## delta-TaON
r²SCAN results
max. k_t²: 5.8 %
piezoelectric charge coefficient d33 along the direction of its maximum: 14.0 pC/N
maximum longitudinal piezoelectric stress coefficient: 2.18 C/m2
maximum e31,f: 1.71 C/m2
maximum longitudinal piezoelectric voltage coefficient: 44.3 mV m/N
highest thin-film figure of merit for energy harvesting (e31,f²/ε): 9.6 GPa

## Sb₂Se₃ (Pnma), atomically thin sheet, 1 layer thick
LDA results
cleavage energy Ecl: 0.37 J m⁻²

## Sr2CaPN (Ima2)
r²SCAN results
formation enthalpy: -1.09 eV/atom

## hafnium cobalt germanide (HfCoGe) (Pnma)
r²SCAN results
ρ_calc: 11.35 g/cm^3
energy relative to the most stable decomposition products: -75 meV/atom
cohesive energy per atom: 5.62 eV/atom
electronic density of states at the Fermi level N(EF): 0.41 per eV per atom